Computed values

1. HgBa2Ca2Cu3O8 (P4/mmm): PBEsol unit-cell volume (Z = 1) 233.6 Å³